First-principles data

Crystal; Symmetry; Functional; Result
La₂Ir₂In; Cmmm, No. 65; r2SCAN meta-GGA; "unit cell volume 248.9 Å³; number of formula units Z 2"
PaRhAs; P63/mmc; r2SCAN meta-GGA; "unit cell volume 117.8 Å³; number of formula units Z 2; volume per atom 19.64 Å³"
CdHfF6; R-3; MACE-MPA-0 (machine-learned potential); unit cell volume (hexagonal axes, 24 atoms) 416.0 Å³
Ca₅Al₂Bi₆; Pbam, No. 55; r2SCAN+rVV10; unit cell volume (Z = 2) 795.3 Å³
AgCu₆; C2/m, No. 12; PET-OMAD-S (machine-learned potential); "unit cell volume (Z = 2) 169.7 Å³; volume per atom 12.12 Å³"
Y₂CrFe₃Co₂C₂; Fmmm, No. 69; DFT (PBEsol); unit cell volume (40 atoms) 473.5 Å³
AgLi₂LaBi₂; P3̄m1, No. 164; r2SCAN meta-GGA; "unit cell volume 147.0 Å³; number of atoms in the cell 6"
CdSeSO₇; P1̄, No. 2; r2SCAN meta-GGA; "unit cell volume 336.0 Å³; number of atoms in the cell 20; volume per atom 16.80 Å³"
CuGeO₃; P6̄2m, No. 189; r2SCAN+U+rVV10; "unit cell volume (Z = 3) 208.2 Å³; volume per atom 13.88 Å³"
MgHf₄N₅; I4/m, No. 87; MACE-MPA-0 (machine-learned potential); unit cell volume (20 atoms) 227.1 Å³
CaCoSn; P4/nmm; SevenNet-l3i5 (machine-learned potential); "unit cell volume (Z = 2) 137.6 Å³; volume per atom 22.93 Å³"
HfNb₃Fe₃RuAl₁₆; P4mm, No. 99; r2SCAN meta-GGA; "unit cell volume 360.2 Å³; number of formula units Z 1"
zinc-blende SnC; F-43m; PET-MAD-S 1.6 (machine-learned potential); unit cell volume (Z = 4) 128.8 Å³
YSnAsP; P4/nmm, No. 129; r2SCAN meta-GGA; unit cell volume (8 atoms) 192.7 Å³
rock-salt InN; Fm-3m; r2SCAN meta-GGA; "unit cell volume 101.3 Å³; number of formula units Z 4; volume per atom 12.67 Å³"
Lu4S3O4; Amm2; SCAN+rVV10; unit cell volume (22 atoms) 344.3 Å³
V3WTi2C6; C2/m; DFT (PBEsol); "unit cell volume 224.3 Å³; number of formula units Z 2; volume per atom 9.347 Å³"
FeCoB₂; Pmn2₁, No. 31; SevenNet-0 (machine-learned potential); "unit cell volume (8 atoms) 62.56 Å³; volume per atom 7.820 Å³"
B8As4Bi3Sb; I-4m2; PET-OMat-S (machine-learned potential); "unit cell volume 544.2 Å³; number of formula units Z 2"
LaInGa; P6̄m2, No. 187; DFT (PBEsol); "unit cell volume (3 atoms) 77.12 Å³; volume per atom 25.71 Å³"
MgGeTe₂; R3̄m, No. 166; optB88-vdW; "unit cell volume (hexagonal axes, Z = 3) 336.1 Å³; volume per atom 28.01 Å³"
ZrSi₆C₇; R3m, No. 160; DFT (PBE); "unit cell volume (hexagonal axes) 474.0 Å³; number of atoms in the cell 42; volume per atom 11.28 Å³"
MgCuAl; P-62m; r2SCAN meta-GGA; "unit cell volume 140.1 Å³; number of atoms in the cell 9"
RbK₄Cl₅; Cmmm, No. 65; r2SCAN+rVV10; "unit cell volume 4206 Å³; number of formula units Z 12; volume per atom 35.05 Å³"
YBiMn₂O₆; R3, No. 146; r2SCAN+U; "unit cell volume (hexagonal axes) 358.5 Å³; number of formula units Z 3"
Ni₃In₂Te₂; R3̄m, No. 166; r2SCAN meta-GGA; "unit cell volume (hexagonal axes) 403.4 Å³; number of atoms in the cell 21"
K2FeGeO4; Pca21; r2SCAN+U; "unit cell volume 998.4 Å³; number of atoms in the cell 64; volume per atom 15.60 Å³"
In₂Al₂PBi₃; P4̄m2, No. 115; r2SCAN meta-GGA; unit cell volume (Z = 1) 255.2 Å³
RaYInO4; Pca21; HSE06 hybrid DFT; "unit cell volume (28 atoms) 459.8 Å³; volume per atom 16.42 Å³"
cubic SnTiO3; Pm-3m; DFT (PBEsol); "unit cell volume 59.40 Å³; number of atoms in the cell 5"
Hg₄SSeTe₂; P1, No. 1; PET-OMat-S+D3(BJ) (machine-learned potential); "unit cell volume 500.3 Å³; number of atoms in the cell 16"
CoB; P6̄m2, No. 187; optB88-vdW; "unit cell volume 16.98 Å³; number of formula units Z 1; volume per atom 8.488 Å³"